DFT results

A randomly mixed alloy of LuNb₀.₆₅Ta₀.₃₅O₄ (C2/c, no. 15) was studied in DFT-HSE06, where its Ec(k ≈ (0.01, 0.2, 0.35)) − E_VBM equals 5.32 eV, its energy gap to the conduction band edge at the zone-boundary point k = (0, 1, 0) equals 5.32 eV, its Ec(k ≈ (0.2, 1, −0.14)) − E_VBM equals 5.42 eV and its Ec(k ≈ (0.59, 0, −0.61)) − E_VBM equals 5.57 eV.
Within DFT-HSE06, a randomly mixed alloy of YNb₀.₅Ta₀.₅O₄ (C2/c, no. 15) is found to have an Ec(k ≈ (0.01, 0.11, 0.35)) − E_VBM of 5.37 eV, an Ec(k ≈ (0, 0.85, 0)) − E_VBM of 5.38 eV, an Ec(k ≈ (0.77, 0, −0.37)) − E_VBM of 5.52 eV and an Ec(k ≈ (0.21, 1, −0.29)) − E_VBM of 5.60 eV.
A randomly mixed alloy of InAlSb (In fraction 0.244) (F4̄3m, no. 216) was studied in DFT-HSE06, where its Ec(k ≈ (0.89, 0, 0)) − E_VBM equals 1.72 eV and its Ec(k ≈ (0.39, 0.39, 0.39)) − E_VBM equals 1.74 eV.